DFT results

At the BLYP level, Sc6Sn2N (space group P-3m1, #164) shows a cell volume V of 189.1 Å³ and a number of atoms in the cell of 9.
At the PBE level, ScAlN2 (space group C2/m, #12) shows a unit cell volume (24 atoms) of 240.4 Å³.
According to rev-vdW-DF2, TaPtS4 (space group P2/m, #10) has a cell volume of 117.6 Å³ and a number of formula units Z of 1.
At the LAK level, CsAlS2 (space group R-3m) shows a cell volume V (hexagonal axes) of 283.7 Å³ and a number of atoms in the cell of 12.
According to r2SCAN+rVV10, C19H11N3 (space group P-1) has a conventional cell volume (66 atoms) of 675.2 Å³.
According to r²SCAN, Li4TlTe3 (space group P4/mmm, #123) has a conventional cell volume (Z = 1) of 208.9 Å³ and a volume per atom of 26.11 Å³.
According to r²SCAN, NiMoF6 (space group R-3, #148) has a volume of the unit cell (hexagonal axes, 24 atoms) of 302.1 Å³.
According to rigid-ion Morse (force field), BaSrTi2O6 (space group P4/mmm) has a cell volume of 124.5 Å³ and a number of atoms in the cell of 10.
At the r²SCAN level, KHoTi2O6 (space group C2/m) shows a cell volume of 456.8 Å³, a number of formula units Z of 4 and a volume per atom of 11.42 Å³.
At the HSE06 level, Cu2GeTeS2 (space group Cc, #9) shows a unit-cell volume of 509.8 Å³ and a number of atoms in the cell of 24.
According to PET-OMat-S (machine-learned potential), Mg2Zn2S3Te (space group Pmmm, #47) has a cell volume of 155.2 Å³, a number of atoms in the cell of 8 and a volume per atom of 19.41 Å³.
According to AM05, BaZrSe3 (space group I4/mcm) has a unit-cell volume (20 atoms) of 553.4 Å³.
At the EAM (force field) level, Ti3Ni (space group P4/mmm, #123) shows a conventional cell volume (4 atoms) of 63.88 Å³.
According to HSE06, Cu3Au-type TiIr3 has a cell volume (4 atoms) of 56.39 Å³.
According to AM05, Ru5Mo3 (space group R32, #155) has a cell volume V (hexagonal axes) of 344.6 Å³ and a number of formula units Z of 3.
At the PBEsol level, Ru3Ir2NiAl2 (space group P4/mmm, #123) shows a unit-cell volume (Z = 1) of 104.8 Å³ and a volume per atom of 13.11 Å³.
At the PBEsol level, NiPtOCl2 (space group C2/c, #15) shows a unit cell volume of 361.0 Å³ and a number of atoms in the cell of 20.
At the PET-MAD-S 1.6 (machine-learned potential) level, LaTa2Si2C (space group P4/mmm, #123) shows a cell volume of 104.3 Å³ and a number of atoms in the cell of 6.
According to rev-vdW-DF2, Sc3AlB2N6 (space group Cm, #8) has a unit cell volume of 293.9 Å³ and a number of formula units Z of 2.
According to N12, Cu2HgTiS4 (space group I-42m, #121) has a cell volume V (Z = 2) of 316.5 Å³.
According to PBEsol, SrO2 (space group Cmcm, #63) has a unit cell volume (Z = 4) of 204.3 Å³.
At the r²SCAN level, V6FeCo (space group I4/mmm, #139) shows a unit cell volume (Z = 2) of 201.6 Å³.
At the r2SCAN+rVV10 level, Hg7S2Se3Te2 (space group R3m, #160) shows a unit cell volume (hexagonal axes, Z = 3) of 1242 Å³.
According to LDA, CdHg3Zn4S8 (space group P3m1) has a unit-cell volume of 344.4 Å³ and a number of formula units Z of 1.